PBEsol predicts that AuZnAs (gold zinc arsenide) [F-43m] has a minimum optical phonon frequency ω_min at the Γ point (imaginary modes negative) of 71.60 cm^-1.
PBEsol predicts that Cs2NaBiCl6 (cesium sodium bismuth chloride) [Fm-3m] has a minimum optical phonon frequency ω_min at the Γ point (imaginary modes negative) of -33.23 cm^-1.
LDA predicts that L10 TiAl (under an applied pressure of 5 GPa) has a minimum optical phonon frequency ω_min at the Γ point (imaginary modes negative) of 286.2 cm^-1.
PET-OMAD-S+D3(BJ) (machine-learned potential) predicts that KSnSb (potassium tin antimonide) [P63mc] has a minimum optical phonon frequency ω_min at the Γ point (imaginary modes negative) of 38.01 cm^-1, an average lattice thermal conductivity at 300 K of 1.581 W/m·K, a lattice thermal conductivity κ⊥ (normal to c) at 300 K of 1.606 W/m·K, a c-axis phonon thermal conductivity κph at T = 300 K of 1.532 W/m·K and an orientation-averaged phonon thermal conductivity at 300 K for isotopically pure material of 1.591 W/m·K.
MACE-MPA-0 (machine-learned potential) gives PdCo4 intermetallic [I4/mmm] a minimum optical phonon frequency ω_min at the Γ point (imaginary modes negative) of 101.4 cm^-1.
PBEsol predicts that AuAg2In [P3m1] has a minimum optical phonon frequency ω_min at the Γ point (imaginary modes negative) of 46.62 cm^-1, a basal-plane ρe-ph at 300 K of 6.728 μΩ cm, a 300 K lattice-scattering resistivity along c of 5.523 μΩ cm, an electron-phonon interaction constant lambda of 0.250 and an electron mean free path λ (300 K) of 21.40 nm.
PET-OMAD-S (machine-learned potential) gives β-Sn [I41/amd] (+1.6% biaxial strain in the (001) plane) a minimum optical phonon frequency ω_min at the Γ point (imaginary modes negative) of 38.51 cm^-1.
PBEsol predicts that Be1 Se1 Te1 Zn1 [P3m1] has a minimum optical phonon frequency ω_min at the Γ point (imaginary modes negative) of 59.84 cm^-1, an average high-frequency dielectric constant of 7.377, an average lattice thermal conductivity at 300 K of 21.07 W/m·K, a lattice thermal conductivity κ⊥ (normal to c) at 300 K of 22.95 W/m·K, a c-axis phonon thermal conductivity κph at T = 300 K of 17.28 W/m·K and an orientation-averaged phonon thermal conductivity at 300 K for isotopically pure material of 23.23 W/m·K.
PET-OMAD-S (machine-learned potential) predicts that ordered Cd0.5Hg0.5Te [P-4m2] has a minimum optical phonon frequency ω_min at the Γ point (imaginary modes negative) of 16.91 cm^-1.
PBE gives AuCuIn intermetallic [F-43m] a minimum optical phonon frequency ω_min at the Γ point (imaginary modes negative) of 122.5 cm^-1.
PBEsol gives ordered Cd0.5Hg0.5S [P3m1] (under an applied pressure of 6 GPa) a minimum optical phonon frequency ω_min at the Γ point (imaginary modes negative) of 14.64 cm^-1.
MACE-MPA-0 (machine-learned potential) predicts that wurtzite ZnO [P63mc] (+0.75% axial strain in the [0001] direction) has a minimum optical phonon frequency ω_min at the Γ point (imaginary modes negative) of 92.83 cm^-1.
PBEsol gives AgCuAl2 [P3m1] a minimum optical phonon frequency ω_min at the Γ point (imaginary modes negative) of 74.73 cm^-1, a basal-plane ρe-ph at 300 K of 8.710 μΩ cm, a 300 K lattice-scattering resistivity along c of 10.80 μΩ cm, an electron-phonon interaction constant lambda of 0.430 and an electron mean free path λ (300 K) of 12.95 nm.
PBEsol gives HfMoCN [P3m1] a minimum optical phonon frequency ω_min at the Γ point (imaginary modes negative) of 142.9 cm^-1, a basal-plane ρe-ph at 300 K of 27.42 μΩ cm, a 300 K lattice-scattering resistivity along c of 264.6 μΩ cm, an electron-phonon interaction constant lambda of 0.426 and an electron mean free path λ (300 K) of 4.577 nm.
PBEsol gives NiCuGa intermetallic [P3m1] a minimum optical phonon frequency ω_min at the Γ point (imaginary modes negative) of 106.4 cm^-1, a basal-plane ρe-ph at 300 K of 9.941 μΩ cm, a 300 K lattice-scattering resistivity along c of 7.864 μΩ cm, an electron-phonon interaction constant lambda of 0.261 and an electron mean free path λ (300 K) of 10.13 nm.
LDA gives Ti3AlN (titanium aluminum nitride) [Pm-3m] (under an applied pressure of 3 GPa) a minimum optical phonon frequency ω_min at the Γ point (imaginary modes negative) of 124.3 cm^-1.